{"compound": "orthorhombic La2InTe", "space_group": "Cmcm, #63", "method": "Boltzmann equation in the hybrid HSE06", "coherence fraction κC/κL at room temperature (HSE06, BTE) [%]": 2.42, "phonon ⟨Γ/ω⟩ at room temperature (HSE06, BTE) [%]": 0.85}
{"compound": "cubic Ag7Cu", "space_group": "Fm-3m, #225", "method": "BEEF-vdW", "VRH Poisson's ratio": 0.320, "longitudinal sound velocity vl (polycrystalline) [km s⁻¹]": 3.609, "vt (polycrystal) [km s⁻¹]": 1.857, "Debye temperature from elastic constants [K]": 236.8}
{"compound": "monoclinic NiBi2F8", "space_group": "C2/m, #12", "system": "two-dimensional crystal, 2L", "method": "HSE06", "remark": "not the ground state", "highest spin moment of any atom [μB]": 1.799}
{"compound": "amorphous (Sc2O3)0.122(Al2O3)0.22(SiO2)0.658", "method": "r2SCAN+rVV10", "remark": "a learned potential made the glass", "average Born dynamical charge of aluminum [e]": 2.78, "average Born dynamical charge of oxygen [e]": -1.79, "average Born dynamical charge of scandium [e]": 3.36, "average Born dynamical charge of silicon [e]": 3.23}
{"compound": "hexagonal CaMgGe", "space_group": "P-62m, #189", "system": "conduction electrons", "method": "HSE06+SOC", "absolute Seebeck coefficient S(T = 900 K) at doping level N = 1e+18 cm⁻³ [μV K⁻¹]": -140, "absolute Seebeck coefficient S(T = 900 K) at doping level N = 1e+19 cm⁻³ [μV K⁻¹]": -258, "absolute Seebeck coefficient S(T = 900 K) at doping level N = 1e+20 cm⁻³ [μV K⁻¹]": -210, "absolute Seebeck coefficient S(T = 900 K) at doping level N = 1e+21 cm⁻³ [μV K⁻¹]": -115}
{"compound": "monoclinic Ba6AsS2I3", "space_group": "C2/m, #12", "method": "r2SCAN+rVV10", "Ba 5p electron count per atom (filled states)": 6.0, "mean energy of the filled barium 5p states measured from the Fermi level [eV]": -14.78, "As 4s electron count per atom (filled states)": 1.8, "mean energy of the filled arsenic 4s states measured from the Fermi level [eV]": -10.16, "As 4p electron count per atom (filled states)": 5.0, "mean energy of the filled arsenic 4p states measured from the Fermi level [eV]": -2.25}
{"compound": "orthorhombic ordered Sr0.25Ca0.75Si", "space_group": "Pmm2, #25", "method": "r2SCAN", "Sr-4d N(EF) per eV per Sr atom": 0.51, "Ca-3d N(EF) per eV per Ca atom": 0.38, "Si-3p N(EF) per eV per Si atom": 0.18}
{"compound": "BaSrO2", "space_group": "R-3m", "method": "r2SCAN", "most intense Raman peak [cm^-1]": 411, "percent area of the most intense Raman band": 58, "differential Raman cross section per unit volume of the strongest line [×10⁻⁹ per cm per sr]": 22, "total Raman efficiency S_tot [×10⁻⁹ per cm per sr]": 38, "average high-frequency dielectric constant ε∞": 3.74}
{"compound": "trigonal RbPbCrF6", "space_group": "P3, #143", "method": "r2SCAN+U", "calculated electronic band gap [eV]": 3.89}
{"compound": "Sr2BiV3O11", "space_group": "P-1", "system": "N on O's site, site 2i at 0.47 0.66 0.41", "method": "HSE06", "(+2/+3) level relative to the valence band maximum [eV]": 0.91, "(+2/+3) level's depth below the conduction band minimum [eV]": 3.13, "(+1/+2) level relative to the valence band maximum [eV]": 1.65, "(+1/+2) level's depth below the conduction band minimum [eV]": 2.40, "(-1/+1) level relative to the valence band maximum [eV]": 1.88, "(-1/+1) level's depth below the conduction band minimum [eV]": 2.17}
{"compound": "rhombohedral SrPbLa2Ni2Ru2O12", "space_group": "R3, #146", "method": "r2SCAN", "bulk modulus B [GPa]": 166}
{"compound": "Ca4HfNb3N8", "space_group": "R-3m", "method": "r2SCAN", "real part of the dielectric function at 633 nm": 4.8, "Im(ε) at 633 nm": 0.96}
{"compound": "monoclinic SrNi2", "space_group": "C2/m, #12", "method": "r2SCAN", "first-neighbor distance r(Ni–Ni) [angstrom]": 2.32, "Sr–Ni nearest-neighbor distance [angstrom]": 3.00}
{"compound": "monoclinic CoPO4", "space_group": "Cc, #9", "method": "r2SCAN+U", "E_f [eV per atom]": -1.89}
{"compound": "tetragonal CsKLi2Te2", "space_group": "P4mm, #99", "method": "PBEsol", "average volume per atom [A^3/atom]": 32.2}
{"compound": "monoclinic Ag3O4", "space_group": "P21/c, #14", "system": "(010) surface, top layer O, then Ag and O", "method": "r2SCAN", "surface energy γ [J/m^2]": 1.04}
{"compound": "Ba3Sc2HfO9", "space_group": "P-3m1", "system": "-1% biaxial strain in the (0001) plane", "method": "PBEsol", "average volume per atom [A^3/atom]": 14.2}
{"compound": "triclinic ordered Ga2Te2.5Se0.5", "space_group": "P1, #1", "method": "OFR2", "remark": "doubtful: it includes the strain energy of another functional's geometry", "E_f [eV per atom]": -0.38}
{"compound": "tetragonal Lu2NbVCo8", "space_group": "P-4m2, #115", "system": "(1,1) superlattice", "method": "r2SCAN", "total magnetic moment per atom [μ_B/atom]": 1.06}
{"compound": "rhombohedral FePd", "space_group": "R-3m, #166", "method": "rMS-RPBEl", "average volume per atom [A^3/atom]": 13.7}
{"compound": "monoclinic BaTi2F10", "space_group": "C2/c, #15", "system": "tantalum incorporated on the titanium sublattice, at the chemical potential limit most favorable to the defect", "method": "r2SCAN with HSE06 band edges", "remark": "further charges may be stable; Its formation energy is below zero at every Fermi level, so either the crystal takes up this defect in bulk, or a competing phase that would limit it isn't listed", "defect formation energy at the valence band maximum (q = +1) [eV]": -5.08}
{"compound": "single-layer Bi2Se3 supported on graphite", "method": "r2SCAN+rVV10", "unrelaxed separation energy per unit area [J/m^2]": 0.280, "WF of the contact [eV]": 4.325, "vacuum-level shift ΔE_vac upon sheet adsorption [eV]": 0.485}
{"compound": "monoclinic KBiO2", "space_group": "C2/c, #15", "method": "HSE06", "calculated minimum vertical gap between the valence and conduction bands [eV]": 2.62}
{"compound": "monoclinic C6FI2N3O6", "space_group": "C2, #5", "system": "at p = 0.5 GPa", "method": "r2SCAN+D3(BJ)", "calculated electronic band gap [eV]": 2.06}